Simulation summary

| crystal | symmetry | system | experimental value | functional | computed band gap [eV] |
|---|---|---|---|---|---|
| SnHgLi2S2Te2 | Ama2, orthorhombic | - | - | DFT-LDA | 0.00 |
| chalcopyrite SnCdSb2 | - | - | - | HSE06 hybrid DFT | 0.19 |
| NiCs3O2 | P42/mnm, tetragonal | - | - | WC | 0.00 |
| In2Cu2Rh4BC | I4/mmm, tetragonal | +6.75% shear strain between [110] and [001] | - | DFT-LDA | 0.00 |
| zinc selenide | - | +2.4% shear strain between [110] and [001] | unstrained ZnSe (F-43m): band gap = 2.7 eV (bulk) | HSE06 hybrid DFT | 2.27 |
| Au5MnSb | P4/mmm, tetragonal | - | - | HSE06 hybrid DFT | 0.00 |
| ScLiTe2 | R-3m, rhombohedral | - | - | HSE06 hybrid DFT | 1.25 |
| CoY4Se2S | P2/m, monoclinic | - | - | HSE06 hybrid DFT | 0.00 |
| TiCaF5 | P21/c, monoclinic | - | - | HSE06 hybrid DFT | 3.29 |
| Pb2AgLiBr6 | R3, rhombohedral | - | - | HSE06 hybrid DFT | 3.99 |
| Ba4AsS2Br | P2/m | - | - | r²SCAN+rVV10 | 0.54 |
| Bi4Ge3O12 | I-43d | - | band gap = 4.1 eV (eulytite, 298 K, approximate value) | rev-vdW-DF2 | 3.55 |
| Sr2BiSbO6 | R-3 | at 2 GPa | - | HISS | 3.94 |
| Ti2B2O7 | C2/m, monoclinic | - | - | DD-r²SCANH | 4.06 |
| 2Ha-tantalum diselenide | - | +1.12% shear strain between [1-100] and [0001] | unstrained TaSe2 (2H, P63/mmc): band gap = 0 eV (a metal, no gap) | rVV10 | 0.00 |
| Cu2SrO2 | I41/amd, tetragonal | - | band gap = 3.2 eV (p-type) | HSE06 hybrid DFT | 3.27 |
| 3R-tungsten disulfide | R3m, rhombohedral | - | optical gap = 2.07 eV (3R) | DD-RSH-CAM | 1.61 |
| Cu3SrSi | Imma, orthorhombic | - | - | r2SCAN meta-GGA | 0.00 |
| Ga4Ni4La3 | I-43m, cubic | - | - | r2SCAN meta-GGA | 0.00 |
| Ni4LuGe | F-43m, cubic | on the lattice of LuNi4Sn | - | HSE06 hybrid DFT | 0.00 |
| C11H14BCoF4 | Cc, monoclinic | - | - | HSE06 hybrid DFT | 4.07 |
| Ge3O4 | Pbam, orthorhombic | +3.38% shear strain between [100] and [010] | - | GGA-PBEsol | 1.51 |
| YTi0.375Al0.625O3 | Pnma, orthorhombic | disordered solid solution | - | HSE06 hybrid DFT | 2.40 |
| C6H4BCl3N2Se | C2/m, monoclinic | - | - | HSE06 hybrid DFT | 2.33 |
| Cs3ZnSn4 | Pmmn | - | - | r2SCAN meta-GGA | 0.00 |
| PdK2S2 | Immm, orthorhombic | - | - | HSE06 hybrid DFT | 2.24 |
| HfPtGe | Pnma | - | - | HSE06 hybrid DFT | 0.00 |
| C14H12ClNO2 | P-1, triclinic | - | - | HSE06 hybrid DFT | 4.08 |
| ThOsH6 | R-3m | +1% biaxial strain in the (10-10) plane | - | r2SCAN meta-GGA | 2.38 |
| C14H18Br2At2N2 | P-1, triclinic | -0.75% uniaxial strain along [100] | - | HSE06 hybrid DFT | 3.54 |
| (001)-oriented CdBaS2 surface | Pnma, orthorhombic | 20.7 Å film | - | HSE06 hybrid DFT | 2.48 |
| Sn2La2Ge | Cmcm, orthorhombic | - | - | LAK | 0.00 |